DFT results

Q: What does r²SCAN with spin–orbit coupling give for negative charge carriers (e⁻) in SrZn$_2$As$_2$ (P$\bar{3}$m1) (remark: The undoped crystal's own electrons and holes change the coefficient by 10 μV/K or more up to 10¹⁸ per cm³ at 900 K, and the second set's often at heavier doping and lower temperature too. Those values hang on the gap, and on giving electrons and holes the same relaxation time. r2SCAN usually makes a gap too narrow. HSE06 gives these bands a gap of 1.05 eV)?
A: The Seebeck coefficient at 900 K (doping 1e+18 per cm³) is -367 μV/K, the Seebeck coefficient at 900 K (doping 1e+19 per cm³) is -329 μV/K, the Seebeck coefficient at 900 K (doping 1e+20 per cm³) is -161 μV/K and the Seebeck coefficient at 900 K (doping 1e+21 per cm³) is -86 μV/K.

Q: What does HSE06 with spin–orbit coupling give for negative charge carriers (e⁻) in NaBa$_4$Bi$_3$O$_{12}$ (Im$\bar{3}$m)?
A: The Seebeck coefficient at 900 K (doping 1e+18 per cm³) is -498 μV/K, the Seebeck coefficient at 900 K (doping 1e+19 per cm³) is -303 μV/K and the Seebeck coefficient at 900 K (doping 1e+20 per cm³) is -130 μV/K.

Q: What does HSE06 with spin–orbit coupling give for negative charge carriers (e⁻) in Ba$_3$HfSn$_2$O$_9$ (P$\bar{3}$m1)?
A: The Seebeck coefficient at 900 K (doping 1e+18 per cm³) is -489 μV/K, the Seebeck coefficient at 900 K (doping 1e+19 per cm³) is -293 μV/K and the Seebeck coefficient at 900 K (doping 1e+20 per cm³) is -122 μV/K.

Task: estimate the HSE06 with spin–orbit coupling result for negative charge carriers (e⁻) in BaSn$_2$O$_3$ (C2/c).
Answer: Seebeck coefficient at 900 K (doping 1e+18 per cm³) -672 μV/K, Seebeck coefficient at 900 K (doping 1e+19 per cm³) -474 μV/K, Seebeck coefficient at 900 K (doping 1e+20 per cm³) -275 μV/K and Seebeck coefficient at 900 K (doping 1e+21 per cm³) -85 μV/K

Task: estimate the HSE06 with spin–orbit coupling result for mobile holes (h⁺) in CdCN$_2$ (R$\bar{3}$m).
Answer: Seebeck coefficient at 900 K (doping 1e+18 per cm³) 811 μV/K, Seebeck coefficient at 900 K (doping 1e+19 per cm³) 613 μV/K, Seebeck coefficient at 900 K (doping 1e+20 per cm³) 414 μV/K and Seebeck coefficient at 900 K (doping 1e+21 per cm³) 217 μV/K

Task: estimate the r²SCAN with spin–orbit coupling result for mobile holes (h⁺) in SnGe$_4$Te$_4$Se (R3m) (remark: The undoped crystal's own electrons and holes change the coefficient by 10 μV/K or more up to 10¹⁸ per cm³ at 600 K and up to 10¹⁹ at 900 K, and the second set's often at heavier doping and lower temperature too. Those values hang on the gap, and on giving electrons and holes the same relaxation time. r2SCAN usually makes a gap too narrow. HSE06 gives these bands a gap of 0.61 eV).
Answer: Seebeck coefficient at 900 K (doping 1e+18 per cm³) 33 μV/K, Seebeck coefficient at 900 K (doping 1e+19 per cm³) 263 μV/K, Seebeck coefficient at 900 K (doping 1e+20 per cm³) 244 μV/K and Seebeck coefficient at 900 K (doping 1e+21 per cm³) 87 μV/K

Q: What does HSE06 with spin–orbit coupling give for negative charge carriers (e⁻) in Sr$_2$GeO$_4$ (Fddd)?
A: The Seebeck coefficient at 900 K (doping 1e+18 per cm³) is -521 μV/K, the Seebeck coefficient at 900 K (doping 1e+19 per cm³) is -324 μV/K and the Seebeck coefficient at 900 K (doping 1e+20 per cm³) is -145 μV/K.

Task: estimate the HSE06 with spin–orbit coupling result for electrons in ZnGa2S4 (P-42m).
Answer: Seebeck coefficient at 900 K (doping 1e+18 per cm³) -476 μV/K, Seebeck coefficient at 900 K (doping 1e+19 per cm³) -285 μV/K and Seebeck coefficient at 900 K (doping 1e+20 per cm³) -146 μV/K

Q: What does r²SCAN with spin–orbit coupling give for electrons in PbSb2O6-type SrSb2O6 (P-31m)?
A: The Seebeck coefficient at 900 K (doping 1e+18 per cm³) is -529 μV/K, the Seebeck coefficient at 900 K (doping 1e+19 per cm³) is -333 μV/K and the Seebeck coefficient at 900 K (doping 1e+20 per cm³) is -153 μV/K.

Task: estimate the r²SCAN with spin–orbit coupling result for holes in HgGeS (P3m1) (remark: The undoped crystal's own electrons and holes change the coefficient by 10 μV/K or more up to 10¹⁸ per cm³ at 600 K and up to 10¹⁹ at 900 K, and the second set's often at heavier doping and lower temperature too. Those values hang on the gap, and on giving electrons and holes the same relaxation time. r2SCAN usually makes a gap too narrow. HSE06 gives these bands a gap of 0.94 eV).
Answer: Seebeck coefficient at 900 K (doping 1e+18 per cm³) 20 μV/K, Seebeck coefficient at 900 K (doping 1e+19 per cm³) 467 μV/K, Seebeck coefficient at 900 K (doping 1e+20 per cm³) 317 μV/K and Seebeck coefficient at 900 K (doping 1e+21 per cm³) 147 μV/K

Task: estimate the r²SCAN with spin–orbit coupling result for electrons in Ag2SeF6 (C2/m).
Answer: Seebeck coefficient at 900 K (doping 1e+18 per cm³) -772 μV/K, Seebeck coefficient at 900 K (doping 1e+19 per cm³) -574 μV/K, Seebeck coefficient at 900 K (doping 1e+20 per cm³) -378 μV/K and Seebeck coefficient at 900 K (doping 1e+21 per cm³) -194 μV/K

Task: estimate the r²SCAN with spin–orbit coupling result for holes in Al3BC (P63/mmc) (remark: The undoped crystal's own electrons and holes change the coefficient by 10 μV/K or more up to 10¹⁸ per cm³ at 600 K and up to 10¹⁹ at 900 K, and the second set's often at heavier doping and lower temperature too. Those values hang on the gap, and on giving electrons and holes the same relaxation time. r2SCAN usually makes a gap too narrow. HSE06 gives these bands a gap of 0.99 eV).
Answer: Seebeck coefficient at 900 K (doping 1e+18 per cm³) 18 μV/K, Seebeck coefficient at 900 K (doping 1e+19 per cm³) 432 μV/K, Seebeck coefficient at 900 K (doping 1e+20 per cm³) 281 μV/K and Seebeck coefficient at 900 K (doping 1e+21 per cm³) 102 μV/K

Q: What does r²SCAN with spin–orbit coupling give for negative charge carriers (e⁻) in rock-salt RbH?
A: The Seebeck coefficient at 900 K (doping 1e+18 per cm³) is -668 μV/K, the Seebeck coefficient at 900 K (doping 1e+19 per cm³) is -470 μV/K, the Seebeck coefficient at 900 K (doping 1e+20 per cm³) is -275 μV/K and the Seebeck coefficient at 900 K (doping 1e+21 per cm³) is -108 μV/K.

Task: estimate the HSE06 with spin–orbit coupling result for holes in Ca4Cu3Zn2P5 (P63/mmc).
Answer: Seebeck coefficient at 900 K (doping 1e+18 per cm³) 211 μV/K, Seebeck coefficient at 900 K (doping 1e+19 per cm³) 300 μV/K and Seebeck coefficient at 900 K (doping 1e+20 per cm³) 147 μV/K

Task: estimate the r²SCAN with spin–orbit coupling result for negative charge carriers (e⁻) in ZrSe$_2$ (R$\bar{3}$m) (remark: The undoped crystal's own electrons and holes change the coefficient by 10 μV/K or more up to 10¹⁹ per cm³ at 600 K and up to 10¹⁹ at 900 K, and the second set's often at heavier doping and lower temperature too. Those values hang on the gap, and on giving electrons and holes the same relaxation time. r2SCAN usually makes a gap too narrow. HSE06 gives these bands a gap of 0.71 eV).
Answer: Seebeck coefficient at 900 K (doping 1e+18 per cm³) -58 μV/K, Seebeck coefficient at 900 K (doping 1e+19 per cm³) -198 μV/K, Seebeck coefficient at 900 K (doping 1e+20 per cm³) -283 μV/K and Seebeck coefficient at 900 K (doping 1e+21 per cm³) -126 μV/K

Task: estimate the r²SCAN with spin–orbit coupling result for negative charge carriers (e⁻) in Rb$_2$Te$_5$ (C2/m) (remark: The undoped crystal's own electrons and holes change the coefficient by 10 μV/K or more up to 10¹⁸ per cm³ at 600 K and up to 10¹⁹ at 900 K, and the second set's often at heavier doping and lower temperature too. Those values hang on the gap, and on giving electrons and holes the same relaxation time. r2SCAN usually makes a gap too narrow. HSE06 gives these bands a gap of 0.76 eV).
Answer: Seebeck coefficient at 900 K (doping 1e+18 per cm³) -223 μV/K, Seebeck coefficient at 900 K (doping 1e+19 per cm³) -352 μV/K, Seebeck coefficient at 900 K (doping 1e+20 per cm³) -281 μV/K and Seebeck coefficient at 900 K (doping 1e+21 per cm³) -94 μV/K

Q: What does r²SCAN with spin–orbit coupling give for negative charge carriers (e⁻) in HoCuGe (P6$_3$/mmc) (remark: The undoped crystal's own electrons and holes change the coefficient by 10 μV/K or more up to 10²¹ per cm³ at 300 K, up to 10²¹ at 600 K and up to 10²¹ at 900 K, and the second set's often at heavier doping and lower temperature too. Those values hang on the overlap, and on giving electrons and holes the same relaxation time. r2SCAN can close a real gap. In the DFT code and without spin-orbit coupling, HSE06 gives these bands no gap)?
A: The Seebeck coefficient at 900 K (doping 1e+18 per cm³) is -33 μV/K, the Seebeck coefficient at 900 K (doping 1e+19 per cm³) is -33 μV/K, the Seebeck coefficient at 900 K (doping 1e+20 per cm³) is -34 μV/K and the Seebeck coefficient at 900 K (doping 1e+21 per cm³) is -40 μV/K.

Q: What does r²SCAN with spin–orbit coupling give for mobile holes (h⁺) in SiSe$_2$ (I4/mcm)?
A: The Seebeck coefficient at 900 K (doping 1e+18 per cm³) is 706 μV/K, the Seebeck coefficient at 900 K (doping 1e+19 per cm³) is 508 μV/K, the Seebeck coefficient at 900 K (doping 1e+20 per cm³) is 313 μV/K and the Seebeck coefficient at 900 K (doping 1e+21 per cm³) is 138 μV/K.

Q: What does HSE06 with spin–orbit coupling give for mobile holes (h⁺) in Sr$_3$As$_4$ (Fdd2)?
A: The Seebeck coefficient at 900 K (doping 1e+18 per cm³) is 576 μV/K, the Seebeck coefficient at 900 K (doping 1e+19 per cm³) is 532 μV/K, the Seebeck coefficient at 900 K (doping 1e+20 per cm³) is 336 μV/K and the Seebeck coefficient at 900 K (doping 1e+21 per cm³) is 149 μV/K.

Q: What does r²SCAN with spin–orbit coupling give for electrons in CsAuF4 (Immm)?
A: The Seebeck coefficient at 900 K (doping 1e+18 per cm³) is -793 μV/K, the Seebeck coefficient at 900 K (doping 1e+19 per cm³) is -595 μV/K, the Seebeck coefficient at 900 K (doping 1e+20 per cm³) is -396 μV/K and the Seebeck coefficient at 900 K (doping 1e+21 per cm³) is -194 μV/K.

Q: What does HSE06 with spin–orbit coupling give for mobile holes (h⁺) in Tl$_2$Pt$_2$O$_7$ pyrochlore?
A: The Seebeck coefficient at 900 K (doping 1e+18 per cm³) is 691 μV/K, the Seebeck coefficient at 900 K (doping 1e+19 per cm³) is 494 μV/K, the Seebeck coefficient at 900 K (doping 1e+20 per cm³) is 300 μV/K and the Seebeck coefficient at 900 K (doping 1e+21 per cm³) is 135 μV/K.

Task: estimate the HSE06 with spin–orbit coupling result for electrons in C9H6O7Sr (P-1) (remark: The electrons are so heavy that they may hop rather than move in bands, which the calculation assumes).
Answer: Seebeck coefficient at 900 K (doping 1e+18 per cm³) -729 μV/K, Seebeck coefficient at 900 K (doping 1e+19 per cm³) -530 μV/K, Seebeck coefficient at 900 K (doping 1e+20 per cm³) -331 μV/K and Seebeck coefficient at 900 K (doping 1e+21 per cm³) -121 μV/K

Q: What does r²SCAN with spin–orbit coupling give for holes in Sr3Ga3Ge2SbO14 (P321) (remark: The holes are so heavy that they may hop rather than move in bands, which the calculation assumes)?
A: The Seebeck coefficient at 900 K (doping 1e+18 per cm³) is 846 μV/K, the Seebeck coefficient at 900 K (doping 1e+19 per cm³) is 648 μV/K, the Seebeck coefficient at 900 K (doping 1e+20 per cm³) is 449 μV/K and the Seebeck coefficient at 900 K (doping 1e+21 per cm³) is 249 μV/K.

Q: What does r²SCAN with spin–orbit coupling give for holes in AgIn2SbTe2 (I-4m2) (remark: The undoped crystal's own electrons and holes change the coefficient by 10 μV/K or more up to 10¹⁹ per cm³ at 300 K, up to 10¹⁹ at 600 K and up to 10²⁰ at 900 K, and the second set's often at heavier doping and lower temperature too. Those values, of which some even have their sign reversed, hang on the gap, and on giving electrons and holes the same relaxation time. r2SCAN usually makes a gap too narrow. HSE06 gives these bands a gap of 0.28 eV)?
A: The Seebeck coefficient at 900 K (doping 1e+18 per cm³) is -61 μV/K, the Seebeck coefficient at 900 K (doping 1e+19 per cm³) is 29 μV/K, the Seebeck coefficient at 900 K (doping 1e+20 per cm³) is 200 μV/K and the Seebeck coefficient at 900 K (doping 1e+21 per cm³) is 91 μV/K.